Simulation summary

| Compound | Symmetry | Functional | Remark | Result |
|---|---|---|---|---|
| Sn4Ge4SeS7 | P1 | rev-vdW-DF2 | - | cell volume V 370.3 Å³; number of formula units Z 1; volume per atom 23.14 Å³ |
| SrCu2As2 | I4/mmm, tetragonal | GGA-PBEsol | - | cell volume V (10 atoms) 185.0 Å³ |
| GeSiO4 | C2, monoclinic | GGA-PBE | - | unit cell volume 389.0 Å³; number of formula units Z 4 |
| NbS | P4/nmm | LAK | doubtful: it relaxed to a cell whose proportions differ from the given one's by over 8% | cell volume V (4 atoms) 71.60 Å³ |
| CaMn4O9 | P4/n, tetragonal | PBE+U | - | volume of the unit cell (28 atoms) 356.4 Å³; volume per atom 12.73 Å³ |
| Ca4SbCl5 | Immm, orthorhombic | BLYP | - | conventional cell volume (20 atoms) 608.3 Å³ |
| Mg5Ag6Pb | Immm, orthorhombic | HISS | - | unit cell volume 462.1 Å³; number of formula units Z 2 |
| Al4Se3S | P3m1, trigonal | PBE+D3(BJ) | doubtful | unit cell volume 190.0 Å³; number of formula units Z 1 |
| Zr4Ir2Co | R-3m | r2SCAN meta-GGA | - | cell volume (hexagonal axes, Z = 3) 406.8 Å³ |
| Li2ClBr | P3m1, trigonal | GGA-PBEsol | - | unit cell volume 90.55 Å³; number of formula units Z 1; volume per atom 22.64 Å³ |
| NaBC3 | Cmmm, orthorhombic | r2SCAN meta-GGA | - | cell volume V 207.0 Å³; number of formula units Z 4 |
| Pb3Cd2Se5 | R-3m, rhombohedral | MACE-MPA-0 (machine-learned potential) | - | unit-cell volume (hexagonal axes, Z = 3) 819.7 Å³ |